crystal; space group; method; remark; result
C14H12MnN2O4S; P-1; r2SCAN+rVV10; -; magnetic moment per formula unit 0.00 μB
TaNbCo4Al2; P4/mmm; optPBE-vdW; another spin order may be lower; net moment m per formula unit 3.99 Bohr magnetons
LiTiPd6; P4/mmm; r2SCAN meta-GGA; -; magnetic moment per formula unit 0.00 μB
Ba2RhPd; Cm; r2SCAN meta-GGA; -; total magnetic moment 0.00 μB/formula unit
AgSnMnTe3; P2_1/m; HISS; -; total magnetic moment 4.04 μB per formula unit
FeRhPt3; Cmcm; r2SCAN meta-GGA; -; net magnetic moment 5.36 μB per formula unit
Ge2VO6; P4_2/mnm; GGA-PBE; -; magnetic moment per formula unit 0.00 μB
Cs2PbMnF6; Fm-3m; r2SCAN+U; -; magnetic moment 0.00 μB per formula unit
HfTaVO6; P4_2nm; GGA-PBE; -; total spin moment 2.00 μB/formula unit
zinc-blende GeSi; F-43m; r2SCANh; -; magnetic moment per formula unit 0.00 μB
RbSnBi; P6_3mc; r2SCAN+rVV10; -; total spin moment per formula unit 0.00 μB
NpCu2Ge2; I4/mmm; r2SCAN meta-GGA; other calculations of this phase find no net moment; total magnetic moment 3.95 μB per formula unit
Li2FeS3; C2/m; GGA-PBEsol; another spin order may be lower; magnetic moment 2.00 μB per formula unit
Cr5Rh6Pt; Immm; r2SCAN meta-GGA; -; total magnetic moment 0.00 μB per formula unit
MnCl2·2H2O; C2/m; r2SCAN+U+rVV10; -; magnetic moment per formula unit 0.00 μB
TiVZn4; F-43m; r2SCAN meta-GGA; not the ground state; magnetic moment 2.72 μB/formula unit
Li12Cu5MgAl15Se7S25; P1; r2SCAN meta-GGA; -; magnetic moment 0.00 μB/formula unit
hexagonal tantalum disilicide; -; AM05; -; magnetic moment per formula unit 0.00 μB
Zr5ZnIn3; P6_3/mcm; r2SCAN meta-GGA; -; net moment 0.00 μB/formula unit
NaMn2InTe4; I-42m; GGA-PBEsol; -; magnetic moment 0.00 μB/formula unit
Li4Fe3WO8; R-3m; r2SCAN meta-GGA; another spin order may be lower; total magnetic moment 4.0 μB per formula unit
Li4BaNi; P4/nbm; r2SCAN meta-GGA; -; total magnetic moment 0.00 μB/formula unit
ZnWN2; R3m; r2SCAN meta-GGA; -; magnetic moment 0.00 μB/formula unit
Cd3ZnO4; R-3m; r2SCAN+rVV10; -; total spin moment 0.00 μB per formula unit
CsNb2O4; P4/mmm; r2SCAN meta-GGA; -; magnetic moment 0.00 μB per formula unit
Lu2CoZrO6; Fm-3m; r2SCAN+rVV10; another spin order may be lower; net moment 3.00 μB/formula unit
ZrCo2Zn; P4/mmm; r2SCAN meta-GGA; -; magnetic moment 0.00 μB per formula unit
Ti3ReAu2; P4/mmm; HSE06 hybrid DFT; another spin order may be lower; total magnetic moment 0.78 μB per formula unit
SmPtSb; F-43m; GGA-PBE; 4f moments left out; total spin moment 0.00 μB per formula unit
Cu2Cr2PAs; P4mm; GGA-PBEsol; -; magnetic moment 0.15 μB per formula unit
vanadium(IV) selenide (VSe2); P-3m1; r2SCAN+rVV10; -; total spin moment 1.00 μB per formula unit
Ba3Nb2O8; C2/c; HSE06 hybrid DFT; -; net moment per formula unit 0.00 μB